First-principles data

We ran DFT-r2SCAN on U4C2N (R-3m, rhombohedral) and found that its energy above hull is 11 meV/atom, its cohesive energy is 6.59 eV/atom, its states at Fermi level is 1.11 per eV per atom, its unenhanced Sommerfeld coefficient is 18.20 mJ/(mol K²), its density is 15 g/cm³ and its formation energy with spin-orbit coupling is -0.645 eV/atom.
When Ca4Mg3In2 intermetallic (P-3m1, trigonal) is calculated with DFT-r2SCAN, the energy above hull is 51 meV/atom, the cohesive energy is 2.32 eV/atom, the states at Fermi level is 0.62 per eV per atom, the unenhanced Sommerfeld coefficient is 13.14 mJ/(mol K²) and the density is 2.92 g/cm³.
When ZrNiSb (F-43m) is calculated with DFT-r2SCAN, the energy above hull is 37 meV/atom, the cohesive energy is 4.99 eV/atom, the states at Fermi level is 0.55 per eV per atom, the unenhanced Sommerfeld coefficient is 3.90 mJ/(mol K²), the density is 7.90 g/cm³ and the formation energy with spin-orbit coupling is -0.687 eV/atom.
When Y3MgNi14 (R3m) is calculated with DFT-r2SCAN, the energy above hull is 3 meV/atom, the cohesive energy is 4.70 eV/atom, the states at Fermi level is 0.79 per eV per atom, the unenhanced Sommerfeld coefficient is 33.7 mJ/(mol K²) and the density is 7.63 g/cm³.
We ran DFT-r2SCAN on silver rhodium fluoride (Ag6RhF12) (R-3, rhombohedral) and found that its energy above hull is 0.0 meV/atom, its cohesive energy is 3.16 eV/atom, its states at Fermi level is 0.30 per eV per atom, its unenhanced Sommerfeld coefficient is 13.7 mJ/(mol K²) and its density is 5.88 g/cm³.
When SrAu4Al4 intermetallic (I4/m, tetragonal) is calculated with DFT-r2SCAN, the energy above hull is 17 meV/atom, the cohesive energy is 3.93 eV/atom, the states at Fermi level is 0.19 per eV per atom, the unenhanced Sommerfeld coefficient is 4.14 mJ/(mol K²), the density is 8.77 g/cm³ and the formation energy with spin-orbit coupling is -0.639 eV/atom.
We ran DFT-r2SCAN on HfTiZnGa (I-4m2) and found that its energy above hull is 96 meV/atom, its cohesive energy is 4.21 eV/atom, its states at Fermi level is 0.59 per eV per atom, its unenhanced Sommerfeld coefficient is 5.52 mJ/(mol K²), its density is 9.00 g/cm³ and its formation energy with spin-orbit coupling is -0.367 eV/atom.
We ran r²SCAN+rVV10 on FrPd2Sb (Pmmn) and found that its energy above hull is 0.0 meV/atom, its states at Fermi level is 0.42 per eV per atom, its unenhanced Sommerfeld coefficient is 4.00 mJ/(mol K²), its density is 7.86 g/cm³ and its formation energy with spin-orbit coupling is -0.458 eV/atom.
When tantalum molybdenum gallium carbide (Ta4Mo2Ga3C3) (C2/c, monoclinic) is calculated with DFT-r2SCAN, the energy above hull is 70 meV/atom, the cohesive energy is 6.64 eV/atom, the states at Fermi level is 0.41 per eV per atom, the unenhanced Sommerfeld coefficient is 11.5 mJ/(mol K²), the density is 11.57 g/cm³ and the formation energy with spin-orbit coupling is -0.430 eV/atom.
When cerium niobium tungsten nitride (Ce2NbWN6) (P2_1/c, monoclinic) is calculated with DFT-r2SCAN, the energy above hull is 26 meV/atom, the cohesive energy is 6.42 eV/atom, the states at Fermi level is 0.43 per eV per atom, the unenhanced Sommerfeld coefficient is 10.1 mJ/(mol K²), the density is 8.57 g/cm³ and the formation energy with spin-orbit coupling is -1.315 eV/atom.
We ran DFT-r2SCAN on Nb5W intermetallic (Cmmm, orthorhombic) and found that its energy above hull is 13 meV/atom, its cohesive energy is 6.69 eV/atom, its states at Fermi level is 1.16 per eV per atom, its unenhanced Sommerfeld coefficient is 16.44 mJ/(mol K²), its density is 10.22 g/cm³ and its formation energy with spin-orbit coupling is -0.001 eV/atom.
When Ca2Pd3Bi4 (I4/mmm) is calculated with r²SCAN+rVV10, the energy above hull is 37 meV/atom, the cohesive energy is 3.70 eV/atom, the states at Fermi level is 0.42 per eV per atom, the unenhanced Sommerfeld coefficient is 8.82 mJ/(mol K²), the density is 9.11 g/cm³ and the formation energy with spin-orbit coupling is -0.554 eV/atom.
We ran DFT-r2SCAN on Ir3Zn22 intermetallic (C2/m, monoclinic) and found that its energy above hull is 0.0 meV/atom, its cohesive energy is 2.34 eV/atom, its states at Fermi level is 0.27 per eV per atom, its unenhanced Sommerfeld coefficient is 16.2 mJ/(mol K²), its density is 9.25 g/cm³ and its formation energy with spin-orbit coupling is -0.183 eV/atom.
We ran DFT-r2SCAN on calcium gold silicide (CaAu11Si) (C2/m, monoclinic) and found that its energy above hull is 40 meV/atom, its cohesive energy is 3.59 eV/atom, its states at Fermi level is 0.30 per eV per atom, its unenhanced Sommerfeld coefficient is 9.1 mJ/(mol K²), its density is 15.24 g/cm³ and its formation energy with spin-orbit coupling is -0.181 eV/atom.
When Co3RhIr12 intermetallic (P4/mmm, tetragonal) is calculated with DFT-r2SCAN, the energy above hull is 36 meV/atom, the cohesive energy is 6.54 eV/atom, the states at Fermi level is 0.85 per eV per atom, the unenhanced Sommerfeld coefficient is 32.2 mJ/(mol K²), the density is 19.63 g/cm³ and the formation energy with spin-orbit coupling is 0.016 eV/atom.
We ran DFT-r2SCAN on LaSc2Ga4 intermetallic (Immm, orthorhombic) and found that its energy above hull is 44 meV/atom, its cohesive energy is 4.03 eV/atom, its states at Fermi level is 0.59 per eV per atom, its unenhanced Sommerfeld coefficient is 9.66 mJ/(mol K²) and its density is 5.54 g/cm³.